First-principles data

K2HgSiS4 (I-4, No. 82) was studied in PBE, where its cell volume equals 438.4 Å³ and its number of atoms in the cell equals 16.